| formula | symmetry | theory | result |
|---|---|---|---|
| VTiZr2C4 | R3m | PBEsol | unit-cell volume (hexagonal axes) 263.7 Å³; number of atoms in the cell 24; volume per atom 10.99 Å³ |
| Co2MnAs2 | I4/mmm | r2SCAN+rVV10 | unit-cell volume (20 atoms) 304.6 Å³ |
| BaK4TeBr4 | I4/m | HSE06 | unit-cell volume 784.2 Å³; number of formula units Z 2 |
| SnSc3O2 | P63/mmc | r2SCAN+D3(BJ) | unit-cell volume (12 atoms) 173.7 Å³; volume per atom 14.48 Å³ |
| Sn2AlFe3 | P6/mmm | WC | unit-cell volume (Z = 1) 98.33 Å³ |
| rock-salt GaN | Fm-3m | GFN1-xTB (tight binding) | unit-cell volume (Z = 4) 88.19 Å³ |
| VWRu2O8 | Cmmm | r2SCAN+rVV10 | unit-cell volume 248.8 Å³; number of formula units Z 2; volume per atom 10.37 Å³ |
| In2Sc2YN5 | C2/c | r2SCAN | unit-cell volume (40 atoms) 504.7 Å³ |
| B2 ScCu | - | PBE | unit-cell volume 34.71 Å³; number of formula units Z 1 |
| LaAs2P | Pm | PBEsol | unit-cell volume (4 atoms) 90.85 Å³ |
| Ga2Zn3 | R-3m | r2SCAN | unit-cell volume (hexagonal axes) 234.0 Å³; number of atoms in the cell 15; volume per atom 15.60 Å³ |
| Eu2SeTe | P4/mmm | PBEsol | unit-cell volume 118.4 Å³; number of formula units Z 1; volume per atom 29.59 Å³ |